Simulation summary

trigonal YBiAl2O6 (P-3m1, #164)
functional: MACE-MPA-0 (machine-learned potential)
c44: 119.1 GPa
ν (Hill average): 0.325
longitudinal wave velocity of the polycrystalline aggregate: 6.548 km/s
transverse acoustic velocity vT in polycrystalline form: 3.333 km/s
elastic-constant Debye temperature TD: 477.8 K